According to r2SCAN+rVV10, amorphous HfO$_{2}$–TiO$_{2}$ (86 mol% HfO$_{2}$, 14 mol% TiO$_{2}$) (remark: a learned potential made the glass) has a mean Born charge (Hf) of 5.09 e, a mean Born charge (O) of -2.54 e and a mean Born charge (Ti) of 4.86 e. At the r²SCAN level, the (102) surface of Mg2SnSiN4 (I-42m) shows a surface energy of 1.91 J/m². At the r²SCAN level, Hf$_{4}$SiC$_{2}$ (No. 63) shows a density of 11.79 g/cm³, an energy above competing phases of 67 meV/atom, a cohesive energy of 7.42 eV/atom and a states at Fermi level of 0.33 per eV per atom. According to r2SCAN+rVV10 shifted to the HSE06 gap, C$_{24}$H$_{20}$Cl$_{2}$CuN$_{4}$O$_{4}$ (No. 2) has a refractive index at 589 nm (at 41° from b) of 1.59, a refractive index at 589 nm (at 53° from a) of 2.09 and a refractive index at 589 nm (at 34° from c) of 2.25. At the r²SCAN level, LaLiSe2 (P-3m1, #164) shows a density of 4.744 g/cm³, a mean distance to the nearest neighbour of 2.971 Å, a lattice constant a of 4.211 Å, a lattice constant c of 6.923 Å and a mean distance from the Li site to its 6 nearest neighbours of 2.956 Å. At the B1WC level, Cu$_{2}$CdGeTe$_{4}$ (No. 121) (-1% uniaxial strain parallel to [001]) shows a calculated smallest direct gap of 0.671 eV. At the r2SCAN+rVV10 level, CuInP$_{2}$Se$_{6}$ (No. 163) shows a shear modulus of 13.7 GPa, a Young's modulus of 35.9 GPa, a Poisson ratio of 0.31, a density of 5.07 g/cm³, a hydrostatic bulk modulus of 25.5 GPa and a universal anisotropy index of 2.2. According to r²SCAN, BaSrAuIn (No. 38) has a nearest neighbours (Au–In) of 2.90 Å, a nearest neighbours (Sr–Au) of 3.32 Å and a nearest neighbours (Ba–In) of 3.51 Å. At the r2SCAN+rVV10 level, the hexagonal ZrTe(10-10)/tetragonal CuInS$_{2}$(110) interface (remark: this method failed a lab check: work of separation) shows a work of separation of 0.36 J/m². According to r2SCAN+U, Mn6OF11 (C2) (at 300 K) has a lattice thermal conductivity within one 100 nm grain (a) of 3.0 W/(m K), a lattice thermal conductivity within one 100 nm grain (b) of 3.0 W/(m K) and a lattice thermal conductivity within one 100 nm grain (c) of 2.6 W/(m K). At the r²SCAN level, UNi$_{4}$In (No. 216) shows a field gradient Vzz (Ni) of -4.78 ×10²¹ V/m², a field gradient's asymmetry (Ni) of 0.13, a quadrupole coupling size (Ni) of 18.7 MHz, a highest NQR line (Ni) of 9.38 MHz, a field gradient Vzz (In) of 0.23 ×10²¹ V/m² and a field gradient's asymmetry (In) of 0.00. At the BEEF-vdW level, ordered Ta$_{0.5}$Nb$_{0.5}$C (No. 160) shows a density of states within about 0.2 eV of the Fermi level of 0.099 states/eV per atom.